Simulation summary

| Formula | Symmetry | Case | Method | Remark | Result |
|---|---|---|---|---|---|
| amorphous O71.43Ta28.57 | - | Br on the O site, mean value for the sites sampled | HSE | this method failed its lab check; a learned potential made the glass | (+1/0) CTL above the VBM 4.31 eV; donor ionization energy (+1/0) 0.58 eV; acceptor ionization energy (0/−1) 4.21 eV; (0/−1) CTL below the CBM 0.68 eV; (+1/−1) CTL above the VBM 4.26 eV; (+1/−1) CTL below the CBM 0.63 eV |
| perovskite KMgF3 | Pm-3m | interstitial F | HSE | - | (+1/0) CTL above the VBM 0.50 eV; donor ionization energy (+1/0) 9.11 eV; acceptor ionization energy (0/−1) 3.12 eV; (0/−1) CTL below the CBM 6.49 eV |
| cubic ordered Mg0.125Zn0.875Se | F-43m | Ti on the Mg site | r²SCAN with HSE06 band edges | further charges may be stable | (+2/+1) CTL above the VBM 0.79 eV; (+2/+1) CTL below the CBM 1.70 eV; (+1/0) CTL above the VBM 1.63 eV; donor ionization energy (+1/0) 0.86 eV |
| Ge4SeS3 | P-1 | S vacancy, site 2i at 0.3 0.81 0.85 | r²SCAN+rVV10 with HSE06 band edges | further charges may be stable | (+2/0) CTL above the VBM 0.41 eV; (+2/0) CTL below the CBM 1.22 eV; (0/−2) CTL above the VBM 0.84 eV; (0/−2) CTL below the CBM 0.79 eV |
| magnesite (CMgO3) | - | Al on the Mg site | r²SCAN with HSE06 band edges | further charges may be stable | (+1/0) CTL above the VBM 6.34 eV; donor ionization energy (+1/0) 0.82 eV |
| α-quartz O2Si | P3221 | C on the Si site | HSE | - | (+1/0) CTL above the VBM 0.80 eV; donor ionization energy (+1/0) 6.98 eV |
| monoclinic Mg2N3Nb | C2/c | C on the N site, crystallographic site 8f, atomic coordinates (0.16, 0.43, 0.07) | HSE | - | (+1/0) CTL above the VBM 0.20 eV; donor ionization energy (+1/0) 2.11 eV; acceptor ionization energy (0/−1) 0.45 eV; (0/−1) CTL below the CBM 1.85 eV |
| triclinic ordered CaZr0.5Ti0.5SiO5 | P-1 | Nb on the Ti site | HSE | - | (+1/0) CTL above the VBM 3.79 eV; donor ionization energy (+1/0) 1.22 eV |
| rhombohedral ordered CdSe0.25S0.75 | R3m | F on the S site, Wyckoff site 3a, x = 0, y = 0, z = 0.56 | HSE | - | (+1/0) CTL above the VBM 1.69 eV; donor ionization energy (+1/0) 0.02 eV |
| amorphous O66.67Hf33.33 | - | La on the Hf site, mean value for the sites sampled | r²SCAN | the same calculation in HSE06 failed its lab check; a learned potential made the glass | acceptor ionization energy (0/−1) 0.45 eV |
| LiTlHPO3 | C2 | Li vacancy | r²SCAN+rVV10 with HSE06 band edges | further charges may be stable | acceptor ionization energy (0/−1) 1.43 eV; (0/−1) CTL below the CBM 3.71 eV; (−1/−2) CTL above the VBM 4.89 eV; (−1/−2) CTL below the CBM 0.24 eV |
| monoclinic ordered Ca3BiAs0.5P0.5 | P21/c | missing Bi atom | DD-RSH-CAM | - | (+3/+2) CTL above the VBM 0.50 eV; (+3/+2) CTL below the CBM 0.98 eV; (+2/+1) CTL above the VBM 0.78 eV; (+2/+1) CTL below the CBM 0.71 eV; (+1/0) CTL above the VBM 1.49 eV; donor ionization energy (+1/0) 0.00 eV |
| triclinic ordered AgCd0.5Zn1.5GaS4 | P1 | missing Ag atom, Wyckoff site 1a, x = 0, y = 0, z = 0 | r²SCAN with HSE06 band edges | further charges may be stable | acceptor ionization energy (0/−1) 0.30 eV; (0/−1) CTL below the CBM 2.36 eV |
| chalcopyrite MgSnAs2 | I-42d | Sb on Sn's site | HSE | - | (+1/0) CTL above the VBM 1.29 eV; donor ionization energy (+1/0) 0.01 eV |
| RuAl2 | Fddd | Al vacancy | HSE | - | acceptor ionization energy (0/−1) 0.00 eV; (0/−1) CTL below the CBM 0.59 eV; (−1/−2) CTL above the VBM 0.00 eV; (−1/−2) CTL below the CBM 0.59 eV; (−2/−3) CTL above the VBM 0.02 eV; (−2/−3) CTL below the CBM 0.57 eV |
| GeTa2O6 | Cc | Ge on Ta's site, site 4a at 0.16 0.25 0.37 | r²SCAN with HSE06 band edges | further charges may be stable | acceptor ionization energy (0/−1) 1.03 eV; (0/−1) CTL below the CBM 2.27 eV |
| Pb2ZrTiO6 | P4mm | interstitial H | r²SCAN with HSE06 band edges | - | (+1/0) CTL above the VBM 2.85 eV; donor ionization energy (+1/0) 0.63 eV |
| rhombohedral ordered LiTa0.25Nb0.75O3 | R3 | Li on the Nb site, Wyckoff site 3a, x = 0, y = 0, z = 0.11 | r²SCAN with HSE06 band edges | further charges may be stable | (+1/0) CTL above the VBM 1.82 eV; donor ionization energy (+1/0) 3.22 eV; (0/−4) CTL above the VBM 2.02 eV; (0/−4) CTL below the CBM 3.01 eV |
| BiTeI | P21/m | F on Te's site | r²SCAN+rVV10 with HSE06 band edges | further charges may be stable | (+1/−1) CTL above the VBM 1.15 eV; (+1/−1) CTL below the CBM 0.57 eV |
| tetragonal AgGeInTe4 | I-4 | interstitial H atom | HSE | - | (+1/−1) CTL above the VBM 0.94 eV; (+1/−1) CTL below the CBM 0.41 eV |
| AgZnInTe3 | Cm | Te vacancy, site 2a at 0.49 0 0.25 | r²SCAN+rVV10 with HSE06 band edges | further charges may be stable | (+2/0) CTL above the VBM 0.03 eV; (+2/0) CTL below the CBM 0.99 eV |
| baddeleyite (O2Zr) | - | Ga on the Zr site | PBE0 | the host may rearrange around Ga_Zr(+1) | (+1/0) CTL above the VBM 0.86 eV |
| triclinic Rb2(C6HO4Cl2)2(C6H2O4Cl2)·6H2O | P-1 | missing C atom | DD-RSH-CAM | - | (+1/0) CTL above the VBM 1.18 eV; donor ionization energy (+1/0) 2.10 eV |
| monoclinic ordered CuIn0.5Ga0.5TeSe | C2 | F on the Se site | r²SCAN+rVV10 with HSE06 band edges | - | (+1/−1) CTL above the VBM 0.58 eV; (+1/−1) CTL below the CBM 0.40 eV |
| rhombohedral B2CaGeO6 | R-3 | Sb on the Ge site | HSE | - | (+1/−1) CTL above the VBM 4.48 eV; (+1/−1) CTL below the CBM 2.22 eV |
| monoclinic CCl2N2Sr2 | C2/m | missing Cl atom | r²SCAN with HSE06 band edges | - | (+1/0) CTL above the VBM 3.69 eV; donor ionization energy (+1/0) 1.78 eV; acceptor ionization energy (0/−1) 4.79 eV; (0/−1) CTL below the CBM 0.68 eV |
| lapieite (CuNiS3Sb) | - | Ni on the Sb site | HSE | further charges may be stable | acceptor ionization energy (0/−1) 0.23 eV; (0/−1) CTL below the CBM 1.19 eV |
| BiScTe3 | R3m | Te on Bi's site | r²SCAN+rVV10 with HSE06 band edges | further charges may be stable | (+1/0) CTL above the VBM 0.38 eV; donor ionization energy (+1/0) 0.91 eV; acceptor ionization energy (0/−1) 0.57 eV; (0/−1) CTL below the CBM 0.72 eV; (−1/−3) CTL above the VBM 0.60 eV; (−1/−3) CTL below the CBM 0.68 eV |
| orthorhombic Ag2ErSe4Tb | Cmm2 | Mg on the Tb site | HSE | 4f levels left out | acceptor ionization energy (0/−1) 0.02 eV; (0/−1) CTL below the CBM 1.80 eV |
| rhombohedral ordered Cd0.2Zn0.8Se | R3m | N on the Se site, Wyckoff site 3a, x = 0, y = 0, z = 0.64 | HSE | further charges may be stable | acceptor ionization energy (0/−1) 0.31 eV; (0/−1) CTL below the CBM 1.60 eV |
| Y4GeTe4 | C2/m | Y vacancy, site 4i at 0.41 0 0.09 | HSE | further charges may be stable | (+1/0) CTL above the VBM 0.17 eV; donor ionization energy (+1/0) 0.00 eV |
| Ca2SnO4 | Pbam | Al on Sn's site | r²SCAN with HSE06 band edges | - | acceptor ionization energy (0/−1) 1.22 eV; (0/−1) CTL below the CBM 3.28 eV |